[SevenNet-0 (machine-learned potential)] Ga4Al2PSb5 (R3, #146): atomic volume = 28.6 Å³ per atom
[r2SCAN+U+rVV10] CsRb2CoCl5 (I4/mcm): electric field gradient (EFG) Vzz at cesium nuclei = -4.12 ×10²¹ V/m², Cs-site field-gradient asymmetry parameter = 0.00, magnitude of e²qQ/h at the Cs site = 0.341 MHz, highest Cs NQR frequency = 0.073 MHz, electric field gradient (EFG) Vzz at rubidium nuclei = -3.85 ×10²¹ V/m², Rb-site field-gradient asymmetry parameter = 0.09
[r2SCAN] Mg5Ga2 (C2/c): distance between the nearest magnesium and gallium atoms = 2.73 Å
[r2SCAN+U] FeCrO3 (R-3, #148): net magnetization = 0.40 μB/atom
[HSE06+BSE] C3H5NO2 (P-1, #2): binding energy of the first direct exciton = 3.050 eV, energy of the lowest optically active exciton = 5.219 eV, refractive index n at 589 nm with electron-hole interaction = 1.680
[r2SCAN] Rb2BaSiO4 (P213): net magnetization = 0.00 μB/atom
[r2SCAN] AgIrF6(11-20) (R-3, #148), terminated by F over F, from the bulk band edges: conduction band minimum below the vacuum level = 7.21 eV
[r2SCAN] La8Zn7C8Sb (Cm, #8): net magnetization = 0.00 μB/atom
[r2SCAN] CaRh2O4(100) (Pnma, #62): γ_surf = 1.47 J m⁻²
[r2SCAN] Ca3Sc2Ge3O12 (Ia-3d): energy above hull (E_hull) = 0.0 meV atom⁻¹, crystal binding energy relative to isolated atoms = 5.94 eV/atom, ρ_calc = 4.21 g cm⁻³
[HSE06] Pd8SnAs2(100) (P-1, #2), 13.4-Å-thick slab (remark: doubtful: it includes the strain energy of another functional's geometry): γ_surf = 1.15 J m⁻²
[r2SCAN] Y5MgCu4 (P4/mmm): Re(ε) at 633 nm = -4.2, dielectric loss factor ε″ at 633 nm wavelength = 9.7
[r2SCAN+rVV10 with HSE06 band edges] Mg4TeSe3 (R3m), Br on Se's site, site 3a at 0 0 0.55, in the growth that favours it most: defect formation energy with EF halfway between the VBM and CBM = 0.13 eV
[r2SCAN] RbP4N7 (Pnma, #62): conduction-band Fröhlich electron–phonon coupling constant = 1.63, electron polaron binding energy = 156 meV, electron polaron mass = 1.2 m_0, hole–LO-phonon Fröhlich coupling αh = 2.72, binding energy of the hole polaron = 263 meV
[r2SCAN] Y6Ru5Pd (Immm): imaginary dielectric function ε2 (interband only) at 3 eV = 9.6, imaginary dielectric function ε2 (interband only) at 5 eV = 9.4
[r2SCAN+U+rVV10] SrCa2MnCl8 (P2/m, #10): conduction-band effective mass along b = 1.9 m_0, effective mass mn* for electrons 2° away from [101] = 4.8 m_0, effective electron mass m*e (∥ [10−1]) = 16 m_0
[r2SCAN] TlCaHfF7 (Cmcm, #63): calculated smallest direct gap including spin–orbit coupling (SOC) = 5.68 eV
[r2SCAN+U] ZnPtCrO3 (R-3m) (remark: the magnetic order is undecided): net magnetization = 0.49 μB/atom
[r2SCAN+U] Ba6Mn5O16 (Cmce), (010) surface, ending in BaO (out of BaMnO) over MnO, 2 O, BaO, Mn (out of BaMnO) and BaO: local magnetic moment of the topmost Mn atoms = 2.45 μ_B
[r2SCAN] Cr4GaC2S (P-6m2): Cr-3d N(EF) per eV per Cr atom = 0.38, Ga-4s N(EF) per eV per Ga atom = 0.009, Ga-4p N(EF) per eV per Ga atom = 0.26, C-2p N(EF) per eV per C atom = 0.035, S-3p N(EF) per eV per S atom = 0.021
[SCAN] Na2HgBr2Cl2 (Cmmm, #65) (remark: doubtful: the cell and its end members may not have kept one structure): mixing energy relative to Na2HgBr4 and Na2HgCl4 in the Cmmm structure = -14.55 meV atom⁻¹
[PBEsol+DMFT] VCu2 (Immm, #71): max. long-lived d moment (PM state) = 0.568 μ_B, largest unscreened (instantaneous) d-shell local moment = 2.037 μ_B, m*/m_band = 1.482
[HSE06] Rb3Ce2MgSe6 (C2/m, #12): largest magnitude of the magnetisation integrated over one Ce-centred atomic sphere = 0.72 μ_B
[LDA] La2GaSi2Ge (P-6m2, #187): N(E) within ~0.2 eV of EF = 0.635 states/eV per atom
[rMS-RPBEl] Fr2Se2S (Cmc2_1, #36) (remark: doubtful: it relaxed to a cell whose proportions differ from the given one's by over 8%): effective mass of electrons = 0.76 m_0
[r2SCAN with HSE06 band edges] Cu3VSe4 (P-43m), interstitial Se, in the growth that favours it most: defect formation energy with EF halfway between the VBM and CBM = 2.17 eV
[r2SCAN] TiAg2 (P4/nmm, #129): unit-cell parameter a = 2.933 Å, c-axis length = 11.98 Å, ρ_calc = 8.496 g cm⁻³, mean NN distance = 2.856 Å, d_min(Ag–any atom) = 2.881 Å
[r2SCAN] Ti5NbSb2 (P-4m2, #115): imaginary dielectric function ε2 (interband only) at 3 eV = 13, imaginary dielectric function ε2 (interband only) at 5 eV = 7.9
[r2SCAN+rVV10] CrSeCl (Pmmn, #59): energy cost of exfoliation per unit area (ΔE_exf) = 16.8 meV/Å^2
[r2SCAN with hybrid band edges] a-Sc0.8Nb0.2O1.24N0.31/4H-SiC (remark: a learned potential made the glass): valence-edge offset (barrier for holes) = 1.627 eV
[r2SCAN+rVV10] Nb3Cl8 (P-3m1, #164): E_f = -1.66 eV/atom [observed: formation enthalpy = -1610 kJ/mol (Nb3Cl8 type)]
[r2SCAN] Hf2Zr (I4/mmm, #139): avg. Bader charge (Hf) = -0.10 e, avg. Bader charge (Zr) = 0.27 e